{"compound": "monoclinic alumina(100) deposited on tetragonal Rb2HgO2(001)", "method": "r2SCAN+rVV10", "work of separation [J/m²]": 0.28, "shortest distance across [Å]": 3.21, "interface dipole [eV]": 1.04}
{"compound": "PbSe3", "space_group": "P21/m", "method": "HSE06 + SOC", "undoped conductivity over relaxation time (best conducting, 300 K) [×10¹⁸ per Ω m s]": 0.0027, "undoped conductivity over relaxation time (best conducting, 600 K) [×10¹⁸ per Ω m s]": 0.33, "undoped conductivity over relaxation time (best conducting, 900 K) [×10¹⁸ per Ω m s]": 2.2, "undoped conductivity over relaxation time (second, 300 K) [×10¹⁸ per Ω m s]": 0.0017, "undoped conductivity over relaxation time (second, 600 K) [×10¹⁸ per Ω m s]": 0.22, "undoped conductivity over relaxation time (second, 900 K) [×10¹⁸ per Ω m s]": 1.4}
{"compound": "CuMg2GaSe4", "space_group": "I-42m", "method": "r2SCAN", "Frohlich binding (hole) [meV]": 36, "Frohlich binding (electron) [meV]": 13}
{"compound": "Zr3AlC", "space_group": "Cmcm", "system": "(010) surface, ending in half a plane of Al over 2 Zr", "method": "r2SCAN", "outer atoms move out from slab middle (Al) [Å]": -0.20}
{"compound": "AcNiPuS4", "space_group": "P-1", "method": "r2SCAN", "volume [Å³/atom]": 22.3}
{"compound": "HfVSe2Te2", "space_group": "Cm", "method": "r2SCAN+rVV10", "remark": "doubtful", "density of states within about 0.2 eV of the Fermi level [states/eV per atom]": 0.353}
{"compound": "SrMgNiF6", "space_group": "P-31c", "method": "r2SCAN+U", "energy above hull [meV/atom]": 18, "density [g/cm³]": 3.82}
{"compound": "Mn2Ni5Zn2", "space_group": "C2/m", "method": "r2SCAN", "mean Bader basin volume (Mn) [Å³]": 10.7, "mean Bader basin volume (Ni) [Å³]": 12.4, "mean Bader basin volume (Zn) [Å³]": 11.5}
{"compound": "CoGaSe3", "space_group": "Pnma", "method": "r2SCAN", "energy above hull [meV/atom]": 48, "cohesive energy [eV/atom]": 3.51, "density [g/cm³]": 5.41}
{"compound": "Sr3Au2", "space_group": "R-3", "system": "neutral Sr vacancy, site 3a at 0 0 0, Sr-rich", "method": "r2SCAN", "unrelaxed formation energy [eV]": 1.41}
{"compound": "ordered RhGa0.8Al0.2", "space_group": "P4/mmm", "method": "r2SCAN", "bulk modulus [GPa]": 212}
{"compound": "AcCuIO6", "space_group": "C2", "method": "r2SCAN", "mean electron effective mass [m_e]": 6.70}